DFT results

Calculations on ZrLi$_2$Cs$_2$Te$_4$ [C2/m] with r²SCAN, harmonic, at constant volume yield a r²SCAN-calculated harmonic lattice heat capacity C$_v$ at 298 K of 213.3 J/(mol K).

With a learned potential, harmonic, on a structure that the potential relaxed and DFT didn't, we obtain for RuMoGe [Pnma] (element: Ge) an upper edge divided by lower edge of the lowest-frequency gap in the phonon spectrum computed with a machine-learning force field (1 without a gap) of 1.03, a zero-point energy from a machine-learned potential of 34.8 meV/atom, a vibrational entropy at 298 K by a learned potential of 92.1 J/(mol K), an average vibrational frequency of Ge from a machine-learning potential of 218 cm⁻¹ and an rms displacement of Ge along one axis at 298 K from a machine-learned potential of 0.069 Å.

Calculations on alpha-manganous sulfide (MnS) [Fm-3m] with r²SCAN, quasi-harmonic to first order, at constant pressure yield a C$_P$ (r²SCAN, T = 300 K) of 47.8 J/(mol K). Experimentally, MnS (Fm-3m) has a heat capacity of 50 J/(mol K) (298 K).

With GGA-PBEsol, we obtain for AlIn$_2$P$_3$ [I-4m2] a softest optical mode frequency at q = 0 (negative if unstable) of 63.32 cm⁻¹, a directionally averaged linear coefficient of thermal expansion (CTE) at 300 K of 3.930 ppm/°C, a thermodynamic Grüneisen parameter γ$_{th}$ at 300 K of 0.556, a C$_p$(300 K) of 132.30 J/(mol K) and a S at 298.15 K of 171.54 J/(mol K).

Calculations on NbBe$_7$O$_9$F [P2] with a learned potential, harmonic, at constant volume, on a structure that the potential relaxed and DFT didn't yield a constant-volume heat capacity C$_V$ at 298 K (MLIP, harmonic approximation) of 250 J/(mol K).

With GGA-PBEsol, we obtain for zincblende germanium carbide (GeC) [F-43m] a directionally averaged linear coefficient of thermal expansion (CTE) at 300 K of 3.481 ppm/°C, a thermodynamic Grüneisen parameter γ$_{th}$ at 300 K of 0.841, a C$_p$(300 K) of 33.06 J/(mol K) and a S at 298.15 K of 28.82 J/(mol K).

Calculations on EuBN [Cmcm] with r²SCAN, harmonic yield a vibrational contribution to the entropy at 298 K using the r²SCAN functional of 63.0 J/(mol K), a min. cell-doubling phonon freq. (r2SCAN, imaginary as negative) of 39 cm⁻¹, a largest vibrational wavenumber at the Brillouin-zone centre (r2SCAN, LO shift omitted) of 1126 cm⁻¹, a phonon DOS centroid (r2SCAN) of 379 cm⁻¹, a zero-point energy (ZPE) calculated with r2SCAN of 70.5 meV/atom and a largest imaginary phonon frequency (r2SCAN, given as negative, 0 if none) of 0 cm⁻¹.

Calculations on Na2GeO3 [Cmc21] (element: Na) with a learned potential, harmonic, at constant volume, on a structure that the potential relaxed and DFT didn't yield a constant-volume heat capacity C$_V$ at 298 K (MLIP, harmonic approximation) of 116.4 J/(mol K).

Calculations on Al$_2$Nb [I4$_1$/amd] with PET-MAD, by thermodynamic integration yield a uMLIP-predicted melting point of 1815 K, a heat of fusion by a universal potential of 78.9 kJ/mol and a solid-to-liquid volume change predicted by a foundation-model potential of 7.0 %.

Calculations on Sc$_3$Li$_{10}$TeBr$_{17}$ [I-4c2] with r²SCAN, harmonic, at constant volume yield a r²SCAN-calculated harmonic lattice heat capacity C$_v$ at 298 K of 735 J/(mol K).

With GGA-PBEsol, we obtain for lithium fluoride (LiF) a directionally averaged linear coefficient of thermal expansion (CTE) at 300 K of 32.55 ppm/°C, a thermodynamic Grüneisen parameter γ$_{th}$ at 300 K of 1.696, a C$_p$(300 K) of 42.56 J/(mol K) and a S at 298.15 K of 35.72 J/(mol K). Measurements on it find a linear thermal expansion coefficient of 37 10⁻⁶/K (273 to 373 K), a Grüneisen parameter of 1.58 (283 K), a heat capacity of 41.6 J/(mol K) (298 K) and a standard entropy of 35.9 J/(mol K) (cubic, 298 K).

With a learned potential, harmonic, at constant volume, on a structure that the potential relaxed and DFT didn't, we obtain for Cs3GeI3Br2 [Amm2] a constant-volume heat capacity C$_V$ at 298 K (MLIP, harmonic approximation) of 221.4 J/(mol K).